HSE06 predicts that C on S's site next to O on S's site in 2H-WS2 in P63/mmc (remark: C_S–O_S(0) has its parts in two layers) has a total spin moment for q = 0 of 0 Bohr magnetons.
r2SCAN predicts that Nb₂Co₃Zn₂ in #166 (spins ferromagnetic) has a R(589 nm) of 49.32 %, a RI at 589 nm of 3.873, an extinction coefficient k at 589 nm of 2.612, a RI at 193 nm of 1.158 and an extinction coefficient k at 193 nm of 2.472.
r2SCAN+rVV10 with HSE06 band edges gives a film of cubic ZnAl₂O₄ (100) on cubic CoO (100) a valence band lineup (ZnAl₂O₄ measured from CoO) of -3.43 eV and a conduction band lineup (ZnAl₂O₄ measured from CoO) of -1.00 eV.
LDA predicts that sulfuric acid (H₂SO₄) in #15 (at 1.5 GPa) has a softest optical mode frequency at q = 0 (negative if unstable) of 50.96 cm^-1.
r2SCAN shifted to the HSE06 gap gives aluminum sulfide (Al₂S₃) in #12 a calculated optical absorption onset relative to E_g of 0.54 eV, a lowest photon energy with direct absorption coefficient α_dir ≥ 10 μm⁻¹ of 4.38 eV, a direct contribution to the absorption coefficient at 589 nm of 0.00 per μm and a photovoltaic efficiency limit of a 0.5 μm film from direct optical transitions of 3.9 %.
PBEsol+DMFT at 600 K with a fixed double counting predicts that Co₃In₂Ge₂ in #71 has a proportion of states on the magnetic ions at the poorer edge of the DMFT band gap, defined as 0 if the gap is absent or set by a broad band of 0.00 % and a mean persistent Co moment (DMFT) of 0.23 Bohr magnetons.
r2SCAN shifted to the HSE06 gap predicts that Ca2LuRuO6 in C2/m has a n_∞ of 2.27, an electronic part of the relative permittivity (ε_el) of 5.15, a RI at 589 nm of 2.43, a long-wavelength Δn of 0.032, a birefringence at 589 nm of 0.058 and a lowest photon energy with direct absorption coefficient α_dir ≥ 1 μm⁻¹ of 2.81 eV.
r2SCAN gives V₇Ge in #200 a mean Bader atomic volume of vanadium of 12.6 Å³ and a mean Bader atomic volume of germanium of 18.5 Å³.